Simulation summary

| formula | symmetry | theory | result |
|---|---|---|---|
| tetragonal CaNiCuGe2 | No. 119 | r2SCAN | N_3d(E_F) of Ca in states/(eV·Ca atom) 0.37; N_3d(E_F) of Ni in states/(eV·Ni atom) 0.78; N_3d(E_F) of Cu in states/(eV·Cu atom) 0.16; N_4s(E_F) of Ge in states/(eV·Ge atom) 0.044; N_4p(E_F) of Ge in states/(eV·Ge atom) 0.45 |
| Tc2C | P63/mmc | r2SCAN | density of states at the Fermi level 0.33 per eV per atom |
| YPO4(100) on a BeS(111)B substrate | - | r2SCAN+rVV10 with HSE06 band edges | VBM of the film relative to the substrate -3.28 eV; CBM of the film relative to the substrate 0.512 eV |
| Sr2LaInSe5 | Cmc21 | r2SCAN+rVV10 shifted to the HSE06 gap | theoretical absorption threshold measured from the band-gap energy 0.11 eV; energy at which direct absorption first reaches 10 per micrometre 3.31 eV; 589 nm absorption coefficient due to k-conserving transitions 0.00 per μm; ideal solar cell efficiency for a 0.5 μm thick absorber with direct absorption only 17.2 % |
| cubic Co7Zn | No. 225 | r2SCAN | nearest-neighbour spacing d(Co–Co) 2.51 angstrom; d_NN(Co–Zn) 2.51 angstrom |
| orthorhombic FeOCl (ferric oxychloride) | No. 59 | r2SCAN | local spin moment on Fe 3.75 Bohr magnetons |
| cubic PtAsP (100) | No. 198 | r2SCAN | specific surface energy 1.4 J/m² |
| Mg5STe4 | I-4 | SG4 | static dielectric constant ε_0 8 |